trigonal ZrMo2O8 [#164]; r2SCAN+rVV10 and r2SCAN; strongest Raman line: 766 cm-1; strongest Raman line percent of area: 51; strongest Raman line efficiency: 720 ×10⁻⁹ per cm per sr; total Raman efficiency: 1400 ×10⁻⁹ per cm per sr; mean electronic permittivity: 3.89
CaZrIrO6 [P-31c]; DFT-r2SCAN; energy above hull: 75 meV/atom; cohesive energy: 5.82 eV/atom; density: 5.77 g/cm³; formation energy with spin-orbit coupling: -2.281 eV/atom
tetragonal SrLa2Te4 [#122]; r2SCAN+rVV10; rms displacement along one axis at 298 K (Sr): 0.109 Å; rms displacement along one axis at 298 K (La): 0.099 Å; rms displacement along one axis at 298 K (Te): 0.099 Å
tetragonal Cu2HgSnTe4 [#121]; DFT-HSE06; theoretical widest gap near the Fermi level: 0.449 eV; theoretical gap between filled and empty levels: 0.449 eV
cubic CdAl2Se4 [#227]; DFT-r2SCAN; shear modulus: 28.8 GPa; Young's modulus: 76.1 GPa; Poisson ratio: 0.32; density: 4.99 g/cm³; hydrostatic bulk modulus: 71.3 GPa; universal anisotropy index: 2.0; vs experiment: density = 5.13 g/cm³ (spinel, metastable high-pressure phase, X-ray density); CdAl2Se4 (tetragonal, chalcopyrite type, I-4): bulk modulus = 52.1 GPa (Birch-Murnaghan fit)
tetragonal Zr4RhCu [#123]; DFT-r2SCAN; formation energy: -0.35 eV/atom
hexagonal WNiP [#189]; DFT-r2SCAN; formation energy: -0.35 eV/atom
monoclinic BiScHf2O8 [#3]; DFT-r2SCAN; shear modulus: 74 GPa; Young's modulus: 193 GPa